Simulation summary

Compound, Symmetry, Case, Functional, Remark, Result
Ba4RhSbO8, "Cmmm, No. 65", mobile electrons, HSE06 + SOC, -, highest power factor over relaxation time (300 K) 9.1 ×10¹⁰ W/(m K² s); highest power factor over relaxation time (600 K) 18 ×10¹⁰ W/(m K² s); highest power factor over relaxation time (900 K) 27 ×10¹⁰ W/(m K² s)
CuCd2GaSe4, "I-42m, No. 121", holes, r2SCAN + SOC, "The undoped crystal's own electrons and holes change the coefficient by 10 μV/K or more up to 10¹⁸ per cm³ at 600 K and up to 10¹⁹ at 900 K, and the second set's often at heavier doping and lower temperature too. Those values, of which some even have their sign reversed, hang on the gap, and on giving electrons and holes the same relaxation time. r2SCAN usually makes a gap too narrow. HSE06 gives these bands a gap of 1.29 eV", highest power factor over relaxation time (300 K) 12 ×10¹⁰ W/(m K² s); highest power factor over relaxation time (600 K) 34 ×10¹⁰ W/(m K² s); highest power factor over relaxation time (900 K) 49 ×10¹⁰ W/(m K² s)
Ge2Sb2Se5, P-3m1, electrons, r2SCAN + SOC, "The undoped crystal's own electrons and holes change the coefficient by 10 μV/K or more up to 10¹⁹ per cm³ at 600 K and up to 10¹⁹ at 900 K, and the second set's often at heavier doping and lower temperature too. Those values, of which some even have their sign reversed, hang on the gap, and on giving electrons and holes the same relaxation time. r2SCAN usually makes a gap too narrow. HSE06 gives these bands a gap of 0.38 eV", highest power factor over relaxation time (300 K) 16 ×10¹⁰ W/(m K² s)
Ga2TiO5, "P21, No. 4", holes, HSE06 + SOC, -, highest power factor over relaxation time (300 K) 5.6 ×10¹⁰ W/(m K² s); highest power factor over relaxation time (600 K) 12 ×10¹⁰ W/(m K² s)
Cd2Sn2Sb3As, "C2, No. 5", mobile electrons, r2SCAN + SOC, "The undoped crystal's own electrons and holes change the coefficient by 10 μV/K or more up to 10¹⁸ per cm³ at 300 K, up to 10¹⁸ at 600 K and up to 10¹⁹ at 900 K, and the second set's often at heavier doping and lower temperature too. Those values hang on the gap, and on giving electrons and holes the same relaxation time. r2SCAN usually makes a gap too narrow. HSE06 gives these bands a gap of 0.04 eV", highest power factor over relaxation time (300 K) 6.4 ×10¹⁰ W/(m K² s); highest power factor over relaxation time (600 K) 25 ×10¹⁰ W/(m K² s); highest power factor over relaxation time (900 K) 49 ×10¹⁰ W/(m K² s)
ordered Mg0.5Cd0.5Te, "Pmc21, No. 26", mobile electrons, r2SCAN + SOC, -, "highest power factor over relaxation time (with a coefficient of at least 100 microvolt per K, 600 K) 4.4 ×10¹⁰ W/(m K² s)"
CaLa2PtO6, P21/c, holes, HSE06 + SOC, "The holes are so heavy that they may hop rather than move in bands, which the calculation assumes", highest power factor over relaxation time (300 K) 6.2 ×10¹⁰ W/(m K² s); highest power factor over relaxation time (600 K) 8.2 ×10¹⁰ W/(m K² s); highest power factor over relaxation time (900 K) 7.9 ×10¹⁰ W/(m K² s)
Sr4Al6O12(SO4), I-43m, electrons, HSE06 + SOC, -, highest power factor over relaxation time (300 K) 3.0 ×10¹⁰ W/(m K² s); highest power factor over relaxation time (600 K) 8.2 ×10¹⁰ W/(m K² s); highest power factor over relaxation time (900 K) 15 ×10¹⁰ W/(m K² s)